Calculations on KLaC2O6 (Cm) with PET-MAD-S 1.6 (machine-learned potential) yield a unit cell volume of 268.2 Å³, a number of atoms in the cell of 20 and a volume per atom of 13.41 Å³.
With revPBE, we obtain for B1 SrSe a unit cell volume (8 atoms) of 257.2 Å³.
With GGA-PBEsol, we obtain for Hf5Ni4Ge (P4/mmm) a unit cell volume of 159.7 Å³, a number of formula units Z of 1 and a volume per atom of 15.97 Å³.
Calculations on BaFe2PAs (Fmm2) with r²SCAN yield a cell volume V (Z = 4) of 371.7 Å³.
Calculations on cubic perovskite BaNbO3 (Pm-3m) with HSE yield a unit cell volume of 67.95 Å³ and a number of formula units Z of 1.
Calculations on La3LuS6 (P3m1) with HSE yield a volume of the conventional unit cell (10 atoms) of 255.6 Å³.
With r²SCAN, we obtain for Tl4Bi (P-3m1) a unit-cell volume (5 atoms) of 153.6 Å³ and a volume per atom of 30.71 Å³.
Calculations on Ir (Cm) with r²SCAN yield a unit cell volume (30 atoms) of 492.6 Å³ and a volume per atom of 16.42 Å³.
Calculations on ZrNbTi2O8 (C222) with GGA-PBE yield a unit cell volume of 308.9 Å³ and a number of formula units Z of 2.
Calculations on Zr4HfSiN2 (P-6m2) with r²SCAN yield a volume of the conventional unit cell (Z = 1) of 133.3 Å³ and a volume per atom of 16.66 Å³.
Calculations on Mg3Zn5O8 (Pm) with rigid-ion Morse (force field) yield a volume of the conventional unit cell of 189.1 Å³ and a number of formula units Z of 1.
With GGA-PBE, we obtain for 3C-AlN a unit-cell volume (Z = 4) of 85.25 Å³.
Calculations on Zr3Cd (Pm-3m) with r²SCAN yield a cell volume (4 atoms) of 88.22 Å³ and a volume per atom of 22.06 Å³.
Calculations on Cd3HgSe3Te (Cm) with GGA-PBEsol yield a cell volume V (16 atoms) of 475.5 Å³.
Calculations on Sr2SnSb4 (P-4m2) with r2SCAN+rVV10 yield a volume of the conventional unit cell (Z = 1) of 226.6 Å³ and a volume per atom of 32.37 Å³.
Calculations on NbNi2 (Fd-3m) with r²SCAN yield a conventional cell volume of 304.9 Å³, a number of atoms in the cell of 24 and a volume per atom of 12.70 Å³.
Calculations on Sc2HfC2 (Immm) with PET-MAD-S 1.6 (machine-learned potential) yield a unit cell volume (10 atoms) of 152.7 Å³ and a volume per atom of 15.27 Å³.
Calculations on Na3WN3 (Cc) with r2SCAN+rVV10 yield a cell volume (Z = 8) of 839.4 Å³.
Calculations on ReSeTe (P-6m2) with PBE+D3(BJ) yield a conventional cell volume of 129.4 Å³ and a number of atoms in the cell of 6.
Calculations on Ba2PdH4 (I4/mmm) with r²SCAN yield a cell volume V (Z = 2) of 249.6 Å³.
With PET-OMAD-S (machine-learned potential), we obtain for Zr3As (P63/mmc) a volume of the conventional unit cell (8 atoms) of 156.3 Å³.
Calculations on LaNi8Si3 (C2/c) with r²SCAN yield a unit cell volume (Z = 4) of 595.7 Å³.
With PET-OMAD-S (machine-learned potential), we obtain for TaRuN (P4/nmm) a unit cell volume of 70.53 Å³ and a number of formula units Z of 2.
Calculations on C5H3ClN2O2 (P1) with r2SCAN+rVV10 yield a unit cell volume of 143.3 Å³ and a number of formula units Z of 1.